First-principles data

Formula & Space group & System & Functional & Averaged surface energy E_surf [J m⁻²] & Mean tensile surface stress τ (in-plane average) [N/m] \\
\hline
Nb₃MoO₈ & Cm, #8 & (001) surface plane, outermost layer O, subsurface O and NbMoO and, on the other side, outermost layer O, subsurface O and O & r²SCAN & 0.82 & 2.6 \\